Calculated properties

compound  symmetry  method  remark  result
CsNdHgTe₃  Cmcm, no. 63  r2SCAN+rVV10  4f moments left out  magnetic moment 0.00 μB per formula unit
In₂Fe₄O₉  Pbam, no. 55  PBE+U  -  magnetic moment per formula unit 0.00 μB
Co₃Pd  Pmmm, no. 47  PW91  another spin order may be lower  magnetic moment 5.56 μB per formula unit
Sr₂₄WSi₇O₈  Pm, no. 6  r2SCAN+rVV10  -  total spin moment 0.00 μB per formula unit
Sr₂PtO₃  Imm2, no. 44  r2SCAN+rVV10  -  total spin moment per formula unit 0.00 μB
CaScSn  I4/mmm, no. 139  PBE  -  net magnetisation 0.00 μB per formula unit
CoSn₂  I4/mcm, no. 140  r2SCAN+rVV10  -  magnetic moment 0.00 μB/formula unit
Co₂Cu₂Al  Imm2, no. 44  WC  another spin order may be lower  net moment 2.55 μB/formula unit
ThAsH  P4/nmm, no. 129  PBE  -  total magnetization per formula unit 0.00 μB
FeRhPd  P4/nmm, no. 129  SCAN+rVV10  another spin order may be lower  net magnetisation 3.61 μB per formula unit
Mg₅ZnSb₄  P3m1, no. 156  r²SCAN  -  net magnetisation 0.00 μB per formula unit
TlHgCl₃  Pnma, no. 62  r2SCAN+rVV10  -  total magnetization per formula unit 0.00 μB
Ba₂GeS₄  Pnma, no. 62  r2SCANh  -  magnetic moment 0.00 μB per formula unit
DyLuS₃  R3, no. 146  r²SCAN  4f moments left out  magnetic moment per formula unit 0.00 μB
BaMg2S3  Cc  r²SCAN  -  total magnetic moment 0.00 μB per formula unit
Ti₂CrMo  P4/mmm, no. 123  r2SCAN+rVV10  another spin order may be lower  magnetic moment 2.74 μB per formula unit
PbPt2Te3  P-3m1  optB86b-vdW  -  total magnetic moment per formula unit 0.00 μB
Zr₃IrN  Cmcm, no. 63  r²SCAN  -  net moment per formula unit 0.00 μB
Ca3Mn2O7  I4/mmm  r²SCAN  -  magnetic moment per formula unit 0.00 μB
YRu2Ge2  I4/mmm  r²SCAN  -  magnetic moment per formula unit 0.00 μB
chalcopyrite LiGaTe₂  -  r2SCAN+rVV10  -  magnetic moment 0.00 μB/formula unit
ErLa₂O₄Cl  P4/mmm, no. 123  HSE12s  not the ground state  magnetic moment per formula unit 3.00 μB
YFe4Sn6  I-42m  PBEsol  -  magnetic moment per formula unit 0.99 μB
Fe₃Co  Cmmm, no. 65  SCAN  -  magnetic moment 9.56 μB/formula unit
VPd5  Cmmm  r²SCAN  other calculations of this phase find no net moment  net magnetisation 1.37 μB per formula unit
VMoSn3Te10  Cm  MVS  another spin order may be lower  magnetic moment 2.15 μB/formula unit
Fe₃ZnB₂  C2/m, no. 12  r²SCAN  the magnetic order is undecided  net moment per formula unit 0.00 μB
Ba3PtN  P21/c  r2SCAN+rVV10  -  total spin moment per formula unit 0.00 μB
KCuTe₂  P4/nmm, no. 129  r²SCAN  -  total magnetic moment 0.00 μB per formula unit
PtNi₂Cu₃  P3m1, no. 156  HSE06  another spin order may be lower  total magnetic moment 2.11 μB/formula unit
La2NiP2Se  P-6m2  LDA  another spin order may be lower  total magnetic moment 1.98 μB/formula unit
Mg₁₅AuHf₈O₃₂  P1, no. 1  r²SCAN  the magnetic order is undecided  total spin moment 1.00 μB/formula unit